First-principles data

crystal & system & functional & E$_b$ of one added He atom [eV] & effective volume of one added helium atom [Å^3] & total magnetic moment of the cell with one extra He atom relative to the pristine cell [μB] \\
\hline
β-aluminum titanate & interstitial He & DFT-r2SCAN & -0.60 & 1.3 & 0.00 \\